Simulation summary

Calculations on rhombohedral CsTcF$_{6}$ (R-3m, rhombohedral) (-1.5% biaxial strain in the (0001) plane) with DFT (r2SCAN) yield a unit cell dimension a of 5.552 Å, a lattice parameter c of 15.87 Å, a density of 4.053 g/cc, an average nearest-neighbour interatomic distance of 2.040 Å, a minimum first-shell coordination distance d$_{min}$ of F of 1.877 Å and a distance from fluorine to the furthest atom in its first coordination sphere of 1.877 Å.

With r2SCAN+D3(BJ), we obtain for monoclinic Zr$_{2}$PbGeS$_{6}$Se$_{2}$ (Cm, monoclinic) (-0.5% biaxial strain in the (100) plane) a unit cell dimension a of 14.33 Å, a unit-cell edge length b of 3.665 Å, a lattice parameter c of 10.76 Å, a density of 4.774 g/cc, an average nearest-neighbour interatomic distance of 2.385 Å and a minimum first-shell coordination distance d$_{min}$ of Zr of 2.612 Å.